- SrAg$_5$Al$_2$ [Immm]: r²SCAN ρλ figure of merit along the worst transport axis 19.3 ×10⁻¹⁶ Ω m²
- YbZn$_2$Sb$_2$ [P$\bar{3}$m1]: r2SCAN+rVV10 ρλ figure of merit along the worst transport axis 105 ×10⁻¹⁶ Ω m²
- Y$_2$Zn$_2$In [Cmmm]: r²SCAN ρλ figure of merit along the worst transport axis 18.2 ×10⁻¹⁶ Ω m²
- Sc3MgO [Cmcm]: r²SCAN ρλ figure of merit along the worst transport axis 57.4 ×10⁻¹⁶ Ω m²
- Mg$_4$Au$_5$Bi [P4/mmm]: r²SCAN ρλ figure of merit along the worst transport axis 18.9 ×10⁻¹⁶ Ω m²
- Sr$_2$RhC$_2$ [P$\bar{3}$m1]: r²SCAN ρλ figure of merit along the worst transport axis 40.1 ×10⁻¹⁶ Ω m², current spin polarisation P 1 %
- SrIn$_6$Sn$_2$ [P4/mmm]: r²SCAN ρλ figure of merit along the worst transport axis 17.3 ×10⁻¹⁶ Ω m²
- Ti$_4$MnBi$_2$ [I4/mcm]: r²SCAN ρλ figure of merit along the worst transport axis 103 ×10⁻¹⁶ Ω m², current spin polarisation P 93 %
- Zr3Te2 [I4/mmm]: r2SCAN+rVV10 ρλ figure of merit along the worst transport axis 172 ×10⁻¹⁶ Ω m²
- Ti$_8$CO$_4$ [P$\bar{4}$m2]: r²SCAN ρλ figure of merit along the worst transport axis 19.5 ×10⁻¹⁶ Ω m²
- La$_6$InGe$_2$S$_{14}$ [P3]: r²SCAN ρλ figure of merit along the worst transport axis 511 ×10⁻¹⁶ Ω m²
- ScMgZr2N [P4/mmm]: r²SCAN ρλ figure of merit along the worst transport axis 17.1 ×10⁻¹⁶ Ω m²
- Y$_2$VRu$_5$Si$_2$ [P4/mbm]: r²SCAN ρλ figure of merit along the worst transport axis 44.7 ×10⁻¹⁶ Ω m²
- CuAl6Si2 [P-62m]: r²SCAN ρλ figure of merit along the worst transport axis 12.4 ×10⁻¹⁶ Ω m²
- Ba$_8$NiAu$_2$ [C2/m]: r²SCAN ρλ figure of merit along the worst transport axis 59.1 ×10⁻¹⁶ Ω m², current spin polarisation P -12 %
- Pd3InSb2 [Cmcm]: r²SCAN ρλ figure of merit along the worst transport axis 19.6 ×10⁻¹⁶ Ω m²
- TbPdAl [P-62m]: r²SCAN ρλ figure of merit along the worst transport axis 24.0 ×10⁻¹⁶ Ω m²
- Ag$_2$ZnAl$_2$ [C2/c]: r²SCAN ρλ figure of merit along the worst transport axis 17.6 ×10⁻¹⁶ Ω m²
- CaSc$_3$Au$_4$ [R$\bar{3}$m]: r²SCAN ρλ figure of merit along the worst transport axis 17.7 ×10⁻¹⁶ Ω m²
- BaAu5 [P6/mmm]: r²SCAN ρλ figure of merit along the worst transport axis 17.6 ×10⁻¹⁶ Ω m²
- La$_2$Ir$_4$Ga$_3$Sn [P$\bar{4}$m2]: r²SCAN ρλ figure of merit along the worst transport axis 29.2 ×10⁻¹⁶ Ω m²
- Sr$_2$BiPoO$_6$ [P2$_1$/c]: r²SCAN ρλ figure of merit along the worst transport axis 35.2 ×10⁻¹⁶ Ω m²
- Sr$_2$AgZn$_3$ [Fmmm]: r²SCAN ρλ figure of merit along the worst transport axis 17.1 ×10⁻¹⁶ Ω m²
- MgRu$_6$Ga$_5$ [Immm]: r²SCAN ρλ figure of merit along the worst transport axis 9.21 ×10⁻¹⁶ Ω m², current spin polarisation P -3 %